Calculated properties

PET-MAD-S 1.6 (machine-learned potential) run on Cu4Sc3Y in Im-3m, #229 finished: volume of the conventional unit cell (16 atoms) = 287.5 Å³
GFN1-xTB (tight binding) run on ZrSi3C4 in P3m1, #156 finished: cell volume V = 101.3 Å³, number of atoms in the cell = 8
LDA run on rock-salt InN finished: volume of the unit cell = 97.19 Å³, number of atoms in the cell = 8
r2SCAN+rVV10 run on CuAgPS4 in I-4, #82 finished: unit cell volume (Z = 2) = 296.0 Å³